Calculated properties

r²SCAN+U gives Rb₄CuHg₃F₁₂ (rubidium copper mercury fluoride) (I4/mmm) a total spin moment of 1.0 μB/formula unit.